First-principles data

We ran r²SCAN on Am6YO12 [#148] and found that its μ_Am is 5.04 μB.
When AuK5Br4 [#12] is calculated with r2SCAN+rVV10, the VB1–VB2 splitting is 0.86 eV.
When PbFe7 [#139] is calculated with WC, the magnetic moment is 2.0 μB/atom.
When MoZrTaS6 [#156] is calculated with rVV10, the volume per atom is 20 A^3/atom.
When Ni3CrTe4 [P-43m] is calculated with r²SCAN, the ΔHf is -0.2 eV atom⁻¹.
We ran r²SCAN on a-Si25.9Mg15.2O43N15.9 (remark: a learned potential made the glass) and found that its static k value is 8.30.
We ran PBEsol on Fe3W2Sb [#194] and found that its volume per atom is 13 A^3/atom.
When AlAu6Ag12 [#148] is calculated with r²SCAN, the ωp is 5.58 eV, the Fermi velocity vF (rms) is 8.65 ×10⁵ m/s, the resistivity–mean free path product (ρλ) is 14.5 ×10⁻¹⁶ Ω m², the plasma frequency along the direction where it is lowest is 4.81 eV, the largest principal plasma frequency is 5.92 eV and the product of resistivity and electron mean free path along the most favourable axis is 13.0 ×10⁻¹⁶ Ω m².
When 3R-MoSSe [#160] ((0001) in-plane biaxial strain of +0.75%) is calculated with GFN1-xTB (tight binding) (remark: doubtful: it relaxed to a cell whose proportions differ from the given one's by over 8%), the computed smallest valence-to-conduction band gap at the same k-point is 1.226 eV.
We ran r²SCAN on Ti4ON4 [#87] and found that its plasma frequency anisotropy ωp,mid/ωp,max along the principal axes is 0.51, its solar absorptance αs (flat surface) is 54 %, its light transmittance τv of a layer of thickness 200 nm under daylight illumination is 2 %, its localised surface plasmon Q factor (−ε1/ε2) for 555 nm light is 0.00, its spectral reflectance at 555 nm is 17 % and its polarization contrast in reflectance at 555 nm is 4 points.
When Ag2SrTe2 [#15] is calculated with PBEsol, the computed energy gap is 1.0 eV.
When neptunium tribromide [#176] is calculated with r2SCAN+rVV10, the shortest Np–Br bond length is 3.05 Å.
We ran r²SCAN on La6Si2ON [#225] and found that its principal component of the electric field gradient at the lanthanum site is -22.7 ×10²¹ V/m², its La-site field-gradient asymmetry parameter is 0.00, its magnitude of CQ(La) is 113 MHz, its position of the highest-frequency peak in the lanthanum NQR spectrum is 24.2 MHz, its principal component of the electric field gradient at the silicon site is 0.00 ×10²¹ V/m² and its principal component of the electric field gradient at the oxygen site is 0.00 ×10²¹ V/m².
We ran r2SCAN+U on CuNiF4 [P21/c] and found that its mean force-constant self-term for Cu is 233 N/m, its mean force-constant self-term for Ni is 230 N/m and its mean force-constant self-term for F is 126 N/m.
We ran HSE06 on a (110) slab of triclinic copper tungstate [#2] (film 3.4 angstroms in thickness) (remark: not the ground state) and found that its surface IP is 8.6 eV.
When C16H4Cl4N4 [#2] (ε_biax = +1% in the (010) plane, all other strains zero) is calculated with r2SCAN+D3(BJ), the computed smallest valence-to-conduction band gap at the same k-point is 1.749 eV.
We ran r2SCAN+rVV10 on P63mc CdS(0001)B on Fm-3m PbS(111), fit 2 and found that its work of separation W_sep is 0.948 J/m^2, its minimum interfacial distance is 2.63 Å and its interface dipole potential is 0.824 eV.
When MnCs2F5 [#123] ((001) in-plane biaxial strain of +1%) is calculated with HSE06 (remark: not the ground state), the largest atomic spin magnetic moment is 3.770 μB.
When ordered Ta0.5Nb0.5Se2 [#12] is calculated with r2SCAN+rVV10, the C_abs/V of a small sphere in water (400–700 nm) is 21 μm²/μm³ and the C_abs/V of a small sphere in water (700–1350 nm) is 6.4 μm²/μm³.
We ran r²SCAN on Sn2BaO3 [#34] and found that its me* along b is 0.34 m₀, its me* along a is 0.35 m₀ and its electron effective mass along the c axis is 1.9 m₀.
We ran r2SCAN+DMFT at 600 K on NbCa6O8 [#225] and found that its proportion of states on the magnetic ions at the poorer edge of the DMFT band gap, defined as 0 if the gap is absent or set by a broad band is 76 %.
When Ga2Pd6La3 [#229] is calculated with r²SCAN, the shear modulus μ is 38.1 GPa, the modulus of elasticity in tension is 98.3 GPa, the Poisson's ratio is 0.29, the ρ is 8.89 g cm⁻³, the bulk modulus of elasticity is 78.4 GPa and the universal anisotropic index is 0.73.
When Cs4LiMgFe2C12N12 [#166] is calculated with r²SCAN, the shear modulus μ is 10 GPa and the modulus of elasticity in tension is 29 GPa.
When RbTlF2 [Amm2] is calculated with optB88-vdW (remark: doubtful: it relaxed to a cell whose proportions differ from the given one's by over 8%), the volume per atom is 23 A^3/atom.